With r2SCAN+rVV10, we obtain for rhombohedral CoFe6Si [R3m, No. 160] a bulk modulus B of 188 GPa. Calculations on monoclinic HfNbNiP [P21/m, No. 11] with DFT-r2SCAN yield a bulk modulus B of 198 GPa. Calculations on Hf4In2CP [P-3m1] with DFT-r2SCAN yield a bulk modulus B of 126 GPa. Calculations on MnRh2Ir [P4/mmm] with DFT-r2SCAN yield a bulk modulus B of 246 GPa.